{"compound": "CsF₇Rb₂Sn₂", "space_group": "C2/m, no. 12", "method": "HSE06 hybrid DFT", "calculated VBM–CBM gap [eV]": 4.18}
{"compound": "SeSnTe", "space_group": "C2/m, no. 12", "method": "DFT (PBEsol)", "lowest q = 0 optical phonon frequency ν_opt (minus sign if imaginary) [1/cm]": 42.39}
{"compound": "Pd2Pt6In", "space_group": "C2/m", "method": "r2SCAN meta-GGA", "unscreened Drude ħω_p [eV]": 6.11, "minimum unscreened plasma energy over polarizations [eV]": 5.39, "negative of the ratio of the real to the imaginary part of the permittivity at 633 nm": 0.79, "solar absorptance at zero transmittance [%]": 25, "VLT (10 nm film) [%]": 22, "width of the hyperbolic region [eV]": 0.00}
{"compound": "FO₄STl₃", "space_group": "P4̄3m, no. 215", "method": "r2SCAN meta-GGA", "formation energy [eV/atom]": -1.49}
{"compound": "CsRbS₂SiTe", "space_group": "C2/m, no. 12", "method": "r2SCAN+rVV10", "first-order pressure coefficient of the electronic gap [meV/GPa]": -43.3, "calculated dE_g/d ln V [eV]": 0.69, "calculated logarithmic volume derivative of the minimum direct bandgap [eV]": 0.87, "K [GPa]": 15.9}
{"compound": "Al₂TaTi₃", "space_group": "P3̄m1, no. 164", "method": "r2SCAN meta-GGA", "density of states at the Fermi level [per eV per atom]": 1.05}
{"compound": "CuNiHfO4", "space_group": "Pc", "method": "r2SCAN+U", "decomposition energy (negative if stable) [meV per atom]": 63}
{"compound": "BrH₃Li₄O₃", "space_group": "P2₁/m, no. 11", "system": "holes", "method": "r2SCAN with spin–orbit coupling", "remark": "The holes are so heavy that they may hop rather than move in bands, which the calculation assumes", "Seebeck coefficient S at room temperature and doping concentration 1e+18 cm⁻³ [uV/K]": 709, "Seebeck coefficient S at room temperature and doping concentration 1e+19 cm⁻³ [uV/K]": 511, "Seebeck coefficient S at room temperature and doping concentration 1e+20 cm⁻³ [uV/K]": 318, "Seebeck coefficient S at room temperature and doping concentration 1e+21 cm⁻³ [uV/K]": 151}
{"compound": "low-temperature O₅V₃", "system": "neutral missing vanadium atom (Va_V), Wyckoff position 4g (0.13, 0.49, 0.41), V-rich limit", "method": "r2SCAN+U", "defect formation enthalpy ΔH_f [eV]": 4.22}
{"compound": "RbAg2Br4", "space_group": "P42/mmc", "method": "r2SCAN+rVV10", "average QTAIM charge of Rb [e]": 0.84, "average QTAIM charge of Ag [e]": 0.57, "average QTAIM charge of Br [e]": -0.50}
{"compound": "Ge₁₀Os₄Tm₅", "space_group": "P4/mbm, no. 127", "method": "r2SCAN meta-GGA", "average QTAIM charge of Tm [e]": 1.65, "average QTAIM charge of Os [e]": -1.17, "average QTAIM charge of Ge [e]": -0.36}
{"compound": "AsNiTi", "space_group": "P6̄2m, no. 189", "method": "r2SCAN meta-GGA", "Ti-site V_zz [×10²¹ V/m²]": -1.05, "electric field gradient asymmetry η at the titanium nucleus": 0.59, "size of the Ti NMR quadrupolar coupling C_Q [MHz]": 6.25, "max. NQR freq. (Ti) [MHz]": 1.29, "Ni-site V_zz [×10²¹ V/m²]": -0.45, "electric field gradient asymmetry η at the nickel nucleus": 0.80}